We ran r2SCAN+rVV10 with HSE06 band edges on the trigonal Mg3Nb6O11(01-12)/cubic CsAu(110) heterojunction and found that its valence offset (film less substrate) is 0.50 eV and its conduction offset (film less substrate) is 0.61 eV. When the fluorite CaF2(111)/trigonal Pr2O3(01-11) heterojunction, lattice match 2 is calculated with r2SCAN+rVV10 with HSE06 band edges (remark: 4f levels left out), the valence offset (film less substrate) is -3.65 eV and the conduction offset (film less substrate) is 0.650 eV. We ran HSE06 on the chalcopyrite ZnSnSb2(100)/chalcopyrite AgInTe2(001) heterojunction, lattice match 2 (remark: not checked against measurements) and found that its valence offset (film less substrate) is 0.22 eV and its conduction offset (film less substrate) is -0.22 eV. When the rhombohedral AlF3(01-12)/orthorhombic Ca2Sn(100) heterojunction is calculated with r2SCAN+rVV10 with HSE06 band edges, the valence offset (film less substrate) is -10.120 eV and the conduction offset (film less substrate) is 0.25 eV. When the 6H SiC(0001)B/orthorhombic ZnGeN2(100) heterojunction is calculated with r2SCAN+rVV10 with HSE06 band edges, the valence offset (film less substrate) is 0.847 eV and the conduction offset (film less substrate) is 0.497 eV. We ran r2SCAN+rVV10 with HSE06 band edges on the orthorhombic Ba3P4(110)/rhombohedral CuGaO2(01-12) heterojunction and found that its valence offset (film less substrate) is 1.24 eV and its conduction offset (film less substrate) is -0.13 eV. We ran r2SCAN+rVV10 with HSE06 band edges on the rhombohedral Y6WO12(01-12)/cubic Si(110) heterojunction, lattice match 2 and found that its valence offset (film less substrate) is -2.45 eV and its conduction offset (film less substrate) is 0.850 eV. We ran r2SCAN+rVV10 with HSE06 band edges on P63/mmc MoS2(0001) on P63/mmc InGaO3(0001) and found that its valence offset (film less substrate) is 1.81 eV and its conduction offset (film less substrate) is -0.0408 eV. We ran r2SCAN+rVV10 with HSE06 band edges on the rhombohedral MgAl2Se4(0001)/fergusonite NdNbO4(110) heterojunction, lattice match 2 (remark: 4f levels left out) and found that its valence offset (film less substrate) is 0.610 eV and its conduction offset (film less substrate) is -2.62 eV. When R-3c CaCO3(10-14) on Pna21 ZnSiN2(010) is calculated with r2SCAN+rVV10 with HSE06 band edges, the valence offset (film less substrate) is -1.74 eV and the conduction offset (film less substrate) is 0.511 eV. We ran r2SCAN+rVV10 with HSE06 band edges on the rhombohedral ZnTiO3(0001)/hexagonal CdSe(0001)B heterojunction, lattice match 2 and found that its valence offset (film less substrate) is -1.38 eV and its conduction offset (film less substrate) is 1.92 eV. When F-43m ZnTe(100) on F-43m CdSe(100), fit 3 is calculated with r2SCAN+rVV10 with dielectric-dependent hybrid r2SCAN band edges, the valence offset (film less substrate) is 0.92 eV. Experimentally, the interface of ZnTe with CdSe has a valence band offset of 0.7 eV (ZnTe's edge is the higher, derived from conduction offset and gaps). We ran r2SCAN+rVV10 with HSE06 band edges on the cubic CuI(110)/cubic BaSnO3(110) heterojunction, lattice match 4 and found that its valence offset (film less substrate) is 2.33 eV and its conduction offset (film less substrate) is 2.30 eV. When P63/m Si3N4(10-10) on I222 Ag2BaSnSe4(100) is calculated with r2SCAN+rVV10 with HSE06 band edges, the valence offset (film less substrate) is -1.19 eV and the conduction offset (film less substrate) is 3.73 eV. When R-3m RbNdSe2(0001) on Cmcm Al2TiO5(011) is calculated with r2SCAN+rVV10 with HSE06 band edges (remark: 4f levels left out), the valence offset (film less substrate) is 4.05 eV and the conduction offset (film less substrate) is 1.83 eV. We ran r2SCAN+rVV10 with HSE06 band edges on the cubic GaP(111)B/rhombohedral InSe(0001) heterojunction and found that its valence offset (film less substrate) is -0.62 eV and its conduction offset (film less substrate) is 0.47 eV.